DFT results

Q: What does LDA give for MOS structure (gate TiN, dielectric 1.2 nm HfO2, IL 0.5 nm SiO2) with 4 Ta at the contact plane, 3 C at the O plane and another 2 C at the second plane?
A: The threshold voltage is 0.199 V, the channel sheet charge density is 10.7 10¹²/cm², the Φm,eff is 4.39 eV and the work of separation per unit area is 8.37 J/m2.

Q: What does LDA give for TiC/HfO2 (2.1 nm)/SiO2 (0.5 nm) with 3 C in the oxygen plane and 4 Hf in the contact plane?
A: The threshold voltage is 0.566 V, the log₁₀ of the leakage current density through the gate stack is -5.57 A/cm², the channel sheet charge density is 2.16 10¹²/cm², the Φm,eff is 4.77 eV and the work of separation per unit area is 9.29 J/m2.